DFT results

According to r²SCAN, orthorhombic NbCuZnAl (Pmmm) has an absorption cross section per particle volume (C_abs/V) for a small sphere immersed in water, 400 to 700 nm of 12 μm²/μm³ and an absorption cross section per particle volume (C_abs/V) for a small sphere immersed in water, 700 to 1350 nm of 8.5 μm²/μm³.
According to r²SCAN, trigonal BaMgAu2Al2 (P-3m1) has an absorption cross section per particle volume (C_abs/V) for a small sphere immersed in water, 400 to 700 nm of 18 μm²/μm³ and an absorption cross section per particle volume (C_abs/V) for a small sphere immersed in water, 700 to 1350 nm of 4.4 μm²/μm³.
At the r²SCAN level, monoclinic Ta4BC (P2/m) shows an absorption cross section per particle volume (C_abs/V) for a small sphere immersed in water, 400 to 700 nm of 11 μm²/μm³ and an absorption cross section per particle volume (C_abs/V) for a small sphere immersed in water, 700 to 1350 nm of 5.0 μm²/μm³.
At the r²SCAN+rVV10 level, cubic La6Sn2NF (Fm-3m) shows an absorption cross section per particle volume (C_abs/V) for a small sphere immersed in water, 400 to 700 nm of 20 μm²/μm³ and an absorption cross section per particle volume (C_abs/V) for a small sphere immersed in water, 700 to 1350 nm of 8.4 μm²/μm³.
According to r²SCAN, monoclinic Ti2Ta2C3 (C2/m) has an absorption cross section per particle volume (C_abs/V) for a small sphere immersed in water, 400 to 700 nm of 15 μm²/μm³ and an absorption cross section per particle volume (C_abs/V) for a small sphere immersed in water, 700 to 1350 nm of 5.5 μm²/μm³.
At the r²SCAN level, tetragonal ZnGa2Al9 (P4/mmm) shows an absorption cross section per particle volume (C_abs/V) for a small sphere immersed in water, 400 to 700 nm of 2.5 μm²/μm³ and an absorption cross section per particle volume (C_abs/V) for a small sphere immersed in water, 700 to 1350 nm of 1.1 μm²/μm³.
According to r²SCAN, tetragonal YZrAu4 (P4/mmm) has an absorption cross section per particle volume (C_abs/V) for a small sphere immersed in water, 400 to 700 nm of 15 μm²/μm³ and an absorption cross section per particle volume (C_abs/V) for a small sphere immersed in water, 700 to 1350 nm of 5.1 μm²/μm³.
At the r²SCAN level, tetragonal Y3CuAg2 (P4/mmm) shows an absorption cross section per particle volume (C_abs/V) for a small sphere immersed in water, 400 to 700 nm of 33 μm²/μm³ and an absorption cross section per particle volume (C_abs/V) for a small sphere immersed in water, 700 to 1350 nm of 7.0 μm²/μm³.
According to r²SCAN, tetragonal PtAu8 (I4/mmm) has an absorption cross section per particle volume (C_abs/V) for a small sphere immersed in water, 400 to 700 nm of 25 μm²/μm³ and an absorption cross section per particle volume (C_abs/V) for a small sphere immersed in water, 700 to 1350 nm of 3.8 μm²/μm³.
According to r²SCAN, CaMgGa (Pnma) has an absorption cross section per particle volume (C_abs/V) for a small sphere immersed in water, 400 to 700 nm of 18 μm²/μm³ and an absorption cross section per particle volume (C_abs/V) for a small sphere immersed in water, 700 to 1350 nm of 5.6 μm²/μm³.
According to r²SCAN, hexagonal Mn2Sn (P6_3/mmc) has an absorption cross section per particle volume (C_abs/V) for a small sphere immersed in water, 400 to 700 nm of 16 μm²/μm³ and an absorption cross section per particle volume (C_abs/V) for a small sphere immersed in water, 700 to 1350 nm of 4.5 μm²/μm³.
According to r²SCAN, rhombohedral Sc4MgRuGa2 (R-3m) has an absorption cross section per particle volume (C_abs/V) for a small sphere immersed in water, 400 to 700 nm of 14 μm²/μm³ and an absorption cross section per particle volume (C_abs/V) for a small sphere immersed in water, 700 to 1350 nm of 5.5 μm²/μm³.
According to r²SCAN, monoclinic La3Al2Ge4 (C2/m) has an absorption cross section per particle volume (C_abs/V) for a small sphere immersed in water, 400 to 700 nm of 19 μm²/μm³ and an absorption cross section per particle volume (C_abs/V) for a small sphere immersed in water, 700 to 1350 nm of 4.8 μm²/μm³.
According to r²SCAN, orthorhombic SrZn2AlGe (Imm2) has an absorption cross section per particle volume (C_abs/V) for a small sphere immersed in water, 400 to 700 nm of 10 μm²/μm³ and an absorption cross section per particle volume (C_abs/V) for a small sphere immersed in water, 700 to 1350 nm of 7.3 μm²/μm³.
According to r²SCAN, BaMgGa2Si (Imm2) has an absorption cross section per particle volume (C_abs/V) for a small sphere immersed in water, 400 to 700 nm of 11 μm²/μm³ and an absorption cross section per particle volume (C_abs/V) for a small sphere immersed in water, 700 to 1350 nm of 5.2 μm²/μm³.
At the r²SCAN level, hexagonal Sc4Pt5 (P6_3/mcm) shows an absorption cross section per particle volume (C_abs/V) for a small sphere immersed in water, 400 to 700 nm of 15 μm²/μm³ and an absorption cross section per particle volume (C_abs/V) for a small sphere immersed in water, 700 to 1350 nm of 4.3 μm²/μm³.
At the r²SCAN level, hexagonal Hf3In3Al2 (P-62m) shows an absorption cross section per particle volume (C_abs/V) for a small sphere immersed in water, 400 to 700 nm of 12 μm²/μm³ and an absorption cross section per particle volume (C_abs/V) for a small sphere immersed in water, 700 to 1350 nm of 4.2 μm²/μm³.
At the r²SCAN level, YNi2GaSi (P4/nmm) shows an absorption cross section per particle volume (C_abs/V) for a small sphere immersed in water, 400 to 700 nm of 24 μm²/μm³ and an absorption cross section per particle volume (C_abs/V) for a small sphere immersed in water, 700 to 1350 nm of 6.9 μm²/μm³.
At the r²SCAN level, Y3Mg11 (Immm) shows an absorption cross section per particle volume (C_abs/V) for a small sphere immersed in water, 400 to 700 nm of 19 μm²/μm³ and an absorption cross section per particle volume (C_abs/V) for a small sphere immersed in water, 700 to 1350 nm of 5.9 μm²/μm³.
According to r²SCAN+rVV10, orthorhombic K2CaInSb2 (Ibam) has an absorption cross section per particle volume (C_abs/V) for a small sphere immersed in water, 400 to 700 nm of 11 μm²/μm³ and an absorption cross section per particle volume (C_abs/V) for a small sphere immersed in water, 700 to 1350 nm of 5.1 μm²/μm³.
At the r²SCAN+rVV10 level, rhombohedral Cu3TiTe3Se (R3m) shows an absorption cross section per particle volume (C_abs/V) for a small sphere immersed in water, 400 to 700 nm of 11 μm²/μm³ and an absorption cross section per particle volume (C_abs/V) for a small sphere immersed in water, 700 to 1350 nm of 5.4 μm²/μm³.
At the r²SCAN level, tetragonal HfRhIn5 (P4/mmm) shows an absorption cross section per particle volume (C_abs/V) for a small sphere immersed in water, 400 to 700 nm of 13 μm²/μm³ and an absorption cross section per particle volume (C_abs/V) for a small sphere immersed in water, 700 to 1350 nm of 5.5 μm²/μm³.
According to r²SCAN, cubic MnNi7 (Fm-3m) has an absorption cross section per particle volume (C_abs/V) for a small sphere immersed in water, 400 to 700 nm of 15 μm²/μm³ and an absorption cross section per particle volume (C_abs/V) for a small sphere immersed in water, 700 to 1350 nm of 4.2 μm²/μm³.
According to r²SCAN, orthorhombic LaAg2Al4 (Cmmm) has an absorption cross section per particle volume (C_abs/V) for a small sphere immersed in water, 400 to 700 nm of 13 μm²/μm³ and an absorption cross section per particle volume (C_abs/V) for a small sphere immersed in water, 700 to 1350 nm of 3.1 μm²/μm³.
At the r²SCAN level, trigonal Sc3Mg2Pd4 (P-3m1) shows an absorption cross section per particle volume (C_abs/V) for a small sphere immersed in water, 400 to 700 nm of 26 μm²/μm³ and an absorption cross section per particle volume (C_abs/V) for a small sphere immersed in water, 700 to 1350 nm of 5.6 μm²/μm³.
According to r²SCAN, cubic ScCuAgGa (F-43m) has an absorption cross section per particle volume (C_abs/V) for a small sphere immersed in water, 400 to 700 nm of 17 μm²/μm³ and an absorption cross section per particle volume (C_abs/V) for a small sphere immersed in water, 700 to 1350 nm of 5.9 μm²/μm³.
According to r²SCAN, tetragonal Pd6GaAl2 (P4_2/mnm) has an absorption cross section per particle volume (C_abs/V) for a small sphere immersed in water, 400 to 700 nm of 24 μm²/μm³ and an absorption cross section per particle volume (C_abs/V) for a small sphere immersed in water, 700 to 1350 nm of 4.6 μm²/μm³.
At the r²SCAN+rVV10 level, trigonal Y3SbAs2 (P-3m1) shows an absorption cross section per particle volume (C_abs/V) for a small sphere immersed in water, 400 to 700 nm of 12 μm²/μm³ and an absorption cross section per particle volume (C_abs/V) for a small sphere immersed in water, 700 to 1350 nm of 4.9 μm²/μm³.
According to r²SCAN, AgPdS4 (P2/c) has an absorption cross section per particle volume (C_abs/V) for a small sphere immersed in water, 400 to 700 nm of 15 μm²/μm³ and an absorption cross section per particle volume (C_abs/V) for a small sphere immersed in water, 700 to 1350 nm of 8.5 μm²/μm³.
At the r²SCAN level, orthorhombic YPt5Si2 (Immm) shows an absorption cross section per particle volume (C_abs/V) for a small sphere immersed in water, 400 to 700 nm of 16 μm²/μm³ and an absorption cross section per particle volume (C_abs/V) for a small sphere immersed in water, 700 to 1350 nm of 4.9 μm²/μm³.
At the r²SCAN level, cubic V3Cu2N (P4_132) shows an absorption cross section per particle volume (C_abs/V) for a small sphere immersed in water, 400 to 700 nm of 14 μm²/μm³ and an absorption cross section per particle volume (C_abs/V) for a small sphere immersed in water, 700 to 1350 nm of 4.1 μm²/μm³.
At the r²SCAN level, MgCu5Ge2 (P4/mmm) shows an absorption cross section per particle volume (C_abs/V) for a small sphere immersed in water, 400 to 700 nm of 12 μm²/μm³ and an absorption cross section per particle volume (C_abs/V) for a small sphere immersed in water, 700 to 1350 nm of 5.8 μm²/μm³.